First-principles data

The (112̄0) surface plane of GeSi₄Sn (P3m1, No. 156) (film thickness: 6.1 Å, termination: H) was studied in LDA (remark: doubtful: it includes the strain energy of another functional's geometry), where its surface energy relative to the bulk and H2 molecules equals 0.113 J/m².
The (101̄0) surface plane of 2H-silicon carbide (P6₃mc, No. 186) (film thickness: 16.0 Å, termination: H) was studied in r2SCAN, where its surface energy relative to the bulk and H2 molecules equals 0.016 J/m².
The (112̄0) surface plane of ordered Sn₀.₅Ge₀.₅ (P6₃mc, No. 186) (film thickness: 6.5 Å, termination: H) was studied in PET-OMat-S (machine-learned potential), where its surface energy relative to the bulk and H2 molecules equals 0.338 J/m².